Simulation summary

* Ag4Ca2Ga3Mg (#115): DFT (r2SCAN) worst-axis resistivity scaling figure of merit ρ0 × λ 14.2 ×10⁻¹⁶ Ω m²